HSE06 hybrid DFT run on AuCu2Sn3 (P-3m1) finished: density of states N(E) averaged over approximately EF ± 0.4 eV = 0.272 states/eV per atom
r2SCAN meta-GGA run on Rh3NiPt3 (Cmcm) finished: density of states N(E) averaged over approximately EF ± 0.4 eV = 1.259 states/eV per atom, spin polarisation in the vicinity of the Fermi level = -9.79 %, maximum site-projected spin moment = 1.024 Bohr magnetons
AM05 run on Pd2NiPtSi2 (P21/m), 4:4 superlattice (remark: doubtful: the k-mesh, or the interpolation on it, may be too coarse) finished: density of states N(E) averaged over approximately EF ± 0.4 eV = 0.226 states/eV per atom
vdW-DF3-opt1 run on Sn5GeSi3C3 (Cm), biaxial ε∥ = -1%, (010) plane finished: density of states N(E) averaged over approximately EF ± 0.4 eV = 0.114 states/eV per atom
rev-vdW-DF2 run on SrRu2SiAs (I4mm) finished: density of states N(E) averaged over approximately EF ± 0.4 eV = 0.491 states/eV per atom
HSE12 run on HfZrTi2Si8 (Pmm2), scandium at the zirconium position, 1 in every 4 substituted finished: density of states N(E) averaged over approximately EF ± 0.4 eV = 0.174 states/eV per atom
GFN1-xTB (tight binding) run on NbMo3Se7Te (P3m1), biaxial ε∥ = +1%, (0001) plane (remark: doubtful: the average over energy may be far from the value at the Fermi level itself, and can even change the other way) finished: density of states N(E) averaged over approximately EF ± 0.4 eV = 0.353 states/eV per atom
r2SCAN+SOC run on Pt8Cu (I4/mmm) finished: density of states N(E) averaged over approximately EF ± 0.4 eV = 1.126 states/eV per atom
r2SCAN meta-GGA run on Y2Sc3 (I4/mmm) finished: density of states N(E) averaged over approximately EF ± 0.4 eV = 1.654 states/eV per atom
MS-PBEl run on Ta3Nb2CrC6 (P3m1), -3% uniaxial strain along [1-100] finished: density of states N(E) averaged over approximately EF ± 0.4 eV = 0.314 states/eV per atom, spin polarisation in the vicinity of the Fermi level = 2.28 %, maximum site-projected spin moment = 2.197 Bohr magnetons
r2SCAN meta-GGA run on Y2Ir3Ga (R-3m), neutral gallium vacancy defect, supercell size: 24 atoms (remark: doubtful: the average over energy may be far from the value at the Fermi level itself, and can even change the other way) finished: density of states N(E) averaged over approximately EF ± 0.4 eV = 0.636 states/eV per atom
DFT (PBEsol) run on Hf3ZrIn4N8 (I4mm) finished: density of states N(E) averaged over approximately EF ± 0.4 eV = 0.200 states/eV per atom, energy of mixing ΔE_mix (reference states: HfInN2 and ZrInN2, both in space group P4/nmm) = -0.755 meV/atom